CaAl2Te4 [I422] by DFT-r2SCAN => cell volume 449.6 Å³, number of atoms in the cell 14
ordered Fe2Sb0.5As0.5 [Imma] by DFT-r2SCAN (remark: doubtful) => cell volume (24 atoms) 366.6 Å³
Bi8LaO28Ta4Y3 [P2/m] by r2SCANh => cell volume (Z = 1) 643.3 Å³, volume per atom 14.62 Å³
CoFO4S [P-1] by r2SCAN+U => cell volume 168.0 Å³, number of atoms in the cell 14
HgTe [P3_221] by PET-OMat-S (machine-learned potential) => cell volume 202.8 Å³, number of formula units Z 3
Cs2HfI6 [Fm-3m] by DFT-PBE (remark: doubtful) => cell volume (36 atoms) 1732 Å³, volume per atom 48.12 Å³
ordered Ge0.2Si0.8C [R3m] by PET-OMat-S (machine-learned potential) => cell volume (hexagonal axes, 30 atoms) 324.4 Å³
ordered In0.75Ga0.25P [P-43m] by DFT-r2SCAN => cell volume (8 atoms) 194.3 Å³, volume per atom 24.29 Å³
Ge4SSeTe2 [I-4] by SevenNet-l3i5 (machine-learned potential) => cell volume 436.6 Å³, number of formula units Z 2
CdLaPS [R-3m] by DFT-r2SCAN => cell volume (hexagonal axes, Z = 6) 600.8 Å³, volume per atom 25.03 Å³
BaPdRh [Imma] by DFT-r2SCAN => cell volume 249.6 Å³, number of atoms in the cell 12
K2Na4Te3 [I4/mmm] by DFT-r2SCAN => cell volume (18 atoms) 613.6 Å³